Simulation summary

Ag2Nb4O7(SeO3)4 (P-1)
functional: r²SCAN
average electron effective mass: 1.40 m0

Ba2YNbO6 (Fm-3m), -0.5% uniaxial strain along [111]
functional: LDA
remark: doubtful
average electron effective mass: 0.64 m0